Within PBE, monoclinic TaNi<sub>3</sub> is found to have a mass density of 11.97 g cm⁻³, an E<sub>hull</sub> (compound itself excluded from the hull) of 2 meV/atom, a cohesion energy of 5.97 eV atom⁻¹ and a Fermi-level density of states of 0.49 per eV per atom. Within r2SCAN, TlPb<sub>2</sub>Ta<sub>3</sub>O<sub>10</sub> (Pmm2, no. 25) is found to have a mass density of 9.13 g cm⁻³, an E<sub>hull</sub> (compound itself excluded from the hull) of 45 meV/atom and a cohesion energy of 6.22 eV atom⁻¹. NaLaNiMoO<sub>6</sub> (R3, no. 146) was studied in r²SCAN+U, where its mass density equals 5.81 g cm⁻³ and its E<sub>hull</sub> (compound itself excluded from the hull) equals 63 meV/atom. Within r2SCAN, lead hafnate (PbHfO<sub>3</sub>) (Imma, no. 74) (NM calculation) is found to have a mass density of 10.35 g cm⁻³ and a cohesion energy of 6.29 eV atom⁻¹. BaBi (Pm-3m, no. 221) was studied in r²SCAN+rVV10, where its mass density equals 7.34 g cm⁻³, its cohesion energy equals 3.34 eV atom⁻¹ and its Fermi-level density of states equals 1.331 per eV per atom. Within r2SCAN, Li2SrCaN2 (P4mm) is found to have a mass density of 3.56 g cm⁻³, an E<sub>hull</sub> (compound itself excluded from the hull) of 107 meV/atom and a cohesion energy of 3.35 eV atom⁻¹. Within r2SCAN, CrFeSi<sub>2</sub> (P2<sub>1</sub>, no. 4) is found to have a mass density of 5.87 g cm⁻³, an E<sub>hull</sub> (compound itself excluded from the hull) of 47 meV/atom, a cohesion energy of 4.58 eV atom⁻¹ and a Fermi-level density of states of 0.23 per eV per atom. Within r²SCAN+rVV10, LaNCl (C2/m) is found to have a mass density of 4.80 g cm⁻³ and a cohesion energy of 5.49 eV atom⁻¹.